Computed values

Q: What does DFT (r2SCAN) give for ScTa2NbC4 [P2/m]?
A: The elastic constant (C44) is 231 GPa, the elastic constant (C55) is 230 GPa, the elastic constant (C66) is 213 GPa, the elastic constant (C15) is -30.5 GPa, the elastic constant (C25) is 28.1 GPa and the elastic constant (C35) is -5.2 GPa.

Q: What does DFT (r2SCAN) give for Gd₂CoGe₂ [C2/m]?
A: The elastic constant (C46) is 2.0 GPa.

Task: estimate the DFT (r2SCAN) result for Y₇Ir₂Te₂ [Imm2].
Answer: elastic constant (C11) 126 GPa, elastic constant (C12) 51.2 GPa, elastic constant (C13) 52.2 GPa, elastic constant (C22) 112 GPa, elastic constant (C23) 44.7 GPa and elastic constant (C33) 87.8 GPa

Q: What does DFT (r2SCAN) give for ZrCoNiSi₂ [I4̄m2]?
A: The elastic constant (C11) is 295 GPa, the elastic constant (C12) is 98.3 GPa, the elastic constant (C13) is 132 GPa, the elastic constant (C33) is 316 GPa, the elastic constant (C44) is 116 GPa and the elastic constant (C66) is 116 GPa.

Task: estimate the DFT (r2SCAN) result for RuPt₂ [Immm].
Answer: elastic constant (C44) 130 GPa, elastic constant (C55) 85.7 GPa and elastic constant (C66) 130 GPa

Q: What does DFT (r2SCAN) give for Ca₅C₂Se [Cm]?
A: The elastic constant (C44) is 8.4 GPa, the elastic constant (C55) is 14.7 GPa, the elastic constant (C66) is 10.0 GPa, the elastic constant (C15) is -0.7 GPa, the elastic constant (C25) is -0.6 GPa and the elastic constant (C35) is 0.2 GPa.

Task: estimate the r2SCAN+rVV10 result for ZnAu₂(CN)₈·8H₂O [P1̄].
Answer: elastic constant (C24) 1.9 GPa, elastic constant (C25) -0.8 GPa, elastic constant (C26) 2.2 GPa, elastic constant (C34) 0.2 GPa, elastic constant (C35) 12.8 GPa and elastic constant (C36) 0.2 GPa

Task: estimate the DFT (r2SCAN) result for MgFeIn4 [Pmma].
Answer: elastic constant (C44) 15.6 GPa, elastic constant (C55) 18.9 GPa and elastic constant (C66) 32.8 GPa

Task: estimate the DFT (r2SCAN) result for La6CoRh [R-3].
Answer: elastic constant (C15) 3.1 GPa

Task: estimate the DFT (r2SCAN) result for Pt2CuZn6 [C2/m].
Answer: elastic constant (C11) 204 GPa, elastic constant (C12) 131 GPa, elastic constant (C13) 102 GPa, elastic constant (C22) 171 GPa, elastic constant (C23) 134 GPa and elastic constant (C33) 201 GPa

Task: estimate the DFT (r2SCAN) result for Lu₄Zr₃O₁₂ [P1̄].
Answer: elastic constant (C24) 8.0 GPa, elastic constant (C25) -13.3 GPa, elastic constant (C26) 2.9 GPa, elastic constant (C34) 2.2 GPa, elastic constant (C35) 19.2 GPa and elastic constant (C36) -16.6 GPa

Q: What does r2SCAN+rVV10 give for CaLa₅Te₆ [C2/m]?
A: The elastic constant (C44) is 47.5 GPa, the elastic constant (C55) is 47.7 GPa, the elastic constant (C66) is 30.1 GPa, the elastic constant (C15) is -25.2 GPa, the elastic constant (C25) is 25.6 GPa and the elastic constant (C35) is -0.3 GPa.

Q: What does DFT (r2SCAN) give for Y₃ScMg₄ [P4/mmm]?
A: The elastic constant (C11) is 62.1 GPa, the elastic constant (C12) is 35.6 GPa, the elastic constant (C13) is 38.6 GPa, the elastic constant (C33) is 62.3 GPa, the elastic constant (C44) is 48.7 GPa and the elastic constant (C66) is 46.6 GPa.

Task: estimate the DFT (r2SCAN) result for AgScCr₂O₈·2H₂O [P1̄].
Answer: elastic constant (C11) 112 GPa, elastic constant (C12) 27.9 GPa, elastic constant (C13) 47.7 GPa, elastic constant (C22) 62.5 GPa, elastic constant (C23) 43.8 GPa and elastic constant (C33) 110 GPa

Task: estimate the DFT (r2SCAN) result for CaIn₂F₈ [C2/m] (remark: elastically unstable).
Answer: elastic constant (C46) -15.4 GPa

Q: What does DFT (r2SCAN) give for HfTa8Nb2 [C2/m]?
A: The elastic constant (C46) is -2.9 GPa.